Computed values

Li2NpSnCl8 (P-1), 237Np Mössbauer spectrum by r2SCAN meta-GGA → Np Mössbauer shift δ (w.r.t. NpAl2) -4 mm/s
K3NpZr2Te6 (P-1, #2), 237Np Mössbauer resonance by r2SCAN+rVV10 → Np Mössbauer shift δ (w.r.t. NpAl2) 22 mm/s
Rb2PaNp2Se6 (C2/m, #12), 237Np Mössbauer resonance by r2SCAN+rVV10 → Np Mössbauer shift δ (w.r.t. NpAl2) 22 mm/s
CsMgNpF6 (Imma, #74), 237Np Mössbauer resonance by r2SCAN meta-GGA → Np Mössbauer shift δ (w.r.t. NpAl2) 38 mm/s